Simulation summary

| formula | symmetry | theory | result |
|---|---|---|---|
| La<sub>2</sub>AsN | P4/mmm | MACE-MPA-0 (machine-learned potential) | volume of the conventional unit cell 97.88 Å³; number of formula units Z 1 |
| Sc<sub>2</sub>CS | I-42d | DFT (r2SCAN) | unit-cell volume (16 atoms) 282.7 Å³ |
| ErBr<sub>3</sub> | R-3 | vdW-DF3-opt2 | volume of the unit cell (hexagonal axes) 787.9 Å³; number of atoms in the cell 24; volume per atom 32.83 Å³ |
| ZrNH | F-43m | hybrid DFT (HSE06) | volume of the conventional unit cell 124.0 Å³; number of formula units Z 4 |